First-principles data

With GGA-PBE, we obtain for C15 ZrCr2 (Fd-3m) a unit-cell volume (Z = 8) of 363.4 Å³.
Calculations on N₂NbTa (P6̄m2) with GGA-PBEsol yield a unit-cell volume of 42.61 Å³, a number of formula units Z of 1 and a volume per atom of 10.65 Å³.
Calculations on TlBi5B10O24 (P21) with HSE06+D3 yield a unit-cell volume (80 atoms) of 915.2 Å³.
Calculations on CoHfRuSc (F4̄3m) with GGA-PBEsol yield a unit-cell volume (Z = 4) of 248.7 Å³ and a volume per atom of 15.54 Å³.
Calculations on CdPbSe₄Sn₂ (P2/m) with WC yield a unit-cell volume (8 atoms) of 206.9 Å³.
With r²SCAN, we obtain for Ca5Sn2Bi (I4/mcm) a unit-cell volume (32 atoms) of 1018 Å³ and a volume per atom of 31.82 Å³.
With r2SCAN+rVV10, we obtain for hexagonal close-packed xenon a unit-cell volume (2 atoms) of 114.5 Å³.
Calculations on AsCsRb₂ (P6₃/mmc) with r2SCAN+rVV10 yield a unit-cell volume of 352.1 Å³ and a number of formula units Z of 2.
With PBE+U, we obtain for Al₇Au₃Eu (R3̄c) a unit-cell volume (hexagonal axes, Z = 6) of 1236 Å³.
With PET-OMat-S (machine-learned potential), we obtain for AlPd (Pnma) a unit-cell volume (Z = 4) of 124.9 Å³ and a volume per atom of 15.61 Å³.
Calculations on Hf₄La₂LiNaO₁₂ (P1) with r²SCAN yield a unit-cell volume (20 atoms) of 260.0 Å³ and a volume per atom of 13.00 Å³.
With GGA-PBEsol, we obtain for B5N2P2As (Imm2) a unit-cell volume of 188.7 Å³ and a number of formula units Z of 2.
With BLYP, we obtain for rhombohedral lanthanum aluminum oxide (R3̄c) a unit-cell volume (hexagonal axes, 30 atoms) of 345.0 Å³.
With r²SCAN, we obtain for Cu₅Mo (R3̄c) a unit-cell volume (hexagonal axes) of 444.4 Å³ and a number of formula units Z of 6.
With PET-OMAD-S (machine-learned potential), we obtain for HT-clinoenstatite magnesium metasilicate a unit-cell volume (40 atoms) of 434.1 Å³.
With r2SCAN+rVV10, we obtain for Fe₃MnPd₂Pt₂ (Pmmm) a unit-cell volume of 111.9 Å³ and a number of formula units Z of 1.